DFT results

CuLi<sub>2</sub>As in F-43m was studied in r²SCAN+D4, where its unit cell volume (Z = 4) equals 205.7 Å³ and its volume per atom equals 12.85 Å³.
Within r²SCAN+SOC, Hg<sub>8</sub>Pt in I4/mmm is found to have a unit cell volume (18 atoms) of 392.9 Å³.
Within r²SCAN, Nb<sub>15</sub>BiN<sub>20</sub> in Cm is found to have a unit cell volume of 838.1 Å³ and a number of formula units Z of 2.
Within PET-OMat-S (machine-learned potential), TiHfGe<sub>2</sub>Si<sub>2</sub> in C2 is found to have a unit cell volume of 194.3 Å³ and a number of formula units Z of 2.
Sn<sub>2</sub>UK<sub>2</sub>S<sub>6</sub> in C2/m was studied in r²SCAN+rVV10, where its cell volume V (Z = 2) equals 620.4 Å³ and its volume per atom equals 28.20 Å³.
Within r²SCAN, In4AlP3As2 in Imm2 is found to have a conventional cell volume of 511.0 Å³ and a number of atoms in the cell of 20.
pyrite-type SiO2 in Pa-3 was studied in GGA-PBEsol, where its unit cell volume equals 88.24 Å³, its number of formula units Z equals 4 and its volume per atom equals 7.353 Å³.
Within r²SCAN, Mn<sub>6</sub>ZrGe<sub>6</sub> in P6/mmm is found to have a conventional cell volume (13 atoms) of 183.8 Å³.
TiMnCo6 in P4/mmm was studied in BEEF-vdW (remark: doubtful), where its conventional cell volume equals 92.95 Å³ and its number of atoms in the cell equals 8.
Within r²SCAN+D3(BJ)-ATM, RhLiF<sub>6</sub> in R-3 is found to have a unit cell volume (hexagonal axes) of 279.7 Å³, a number of formula units Z of 3 and a volume per atom of 11.65 Å³.
Within MACE-MPA-0 (machine-learned potential), GaInB<sub>3</sub>Sb<sub>5</sub> in Cm is found to have a volume of the conventional unit cell (Z = 2) of 463.2 Å³.
Mg3ZnO4 in P4/mmm was studied in SevenNet-l3i5 (machine-learned potential), where its unit cell volume equals 78.34 Å³ and its number of atoms in the cell equals 8.
Within MACE-MPA-0 (machine-learned potential), rutile VO<sub>2</sub> in P4<sub>2</sub>/mnm is found to have a volume of the conventional unit cell of 62.04 Å³ and a number of formula units Z of 2.
Within r²SCAN, Ca<sub>3</sub>Sr<sub>2</sub>SF<sub>8</sub> in P-3m1 is found to have a conventional cell volume of 222.6 Å³ and a number of formula units Z of 1.
In2BP2As in I-4m2 was studied in MACE-MPA-0 (machine-learned potential), where its cell volume V (Z = 2) equals 260.0 Å³ and its volume per atom equals 21.67 Å³.
CuPt<sub>2</sub>Co in P4/mmm was studied in EAM (force field), where its unit cell volume (4 atoms) equals 51.41 Å³ and its volume per atom equals 12.85 Å³.
Magnéli phase V<sub>5</sub>O<sub>9</sub> was studied in RPBE, where its unit cell volume (Z = 2) equals 292.6 Å³.
zincblende SnC was studied in GGA-PBE, where its cell volume equals 134.9 Å³, its number of atoms in the cell equals 8 and its volume per atom equals 16.86 Å³.
Within DFT-LDA, ScNaTe2 in P-421m is found to have a cell volume (Z = 2) of 215.7 Å³.
ZnSiN<sub>2</sub> in P-6m2 was studied in PW91, where its unit-cell volume (Z = 1) equals 47.66 Å³ and its volume per atom equals 11.92 Å³.
Er in P63/mmc was studied in revTPSS, where its volume of the unit cell equals 59.22 Å³ and its number of atoms in the cell equals 2.
BaCaCu in I4mm was studied in rMS-RPBEl, where its cell volume equals 212.1 Å³ and its number of atoms in the cell equals 6.
Within GGA-PBE, spinel MgRh2O4 in Fd-3m is found to have a cell volume V of 641.2 Å³ and a number of atoms in the cell of 56.
Hg<sub>2</sub>TlCsSb<sub>2</sub> in P-3m1 was studied in MACE-MPA-0 (machine-learned potential), where its cell volume equals 224.4 Å³, its number of formula units Z equals 1 and its volume per atom equals 37.39 Å³.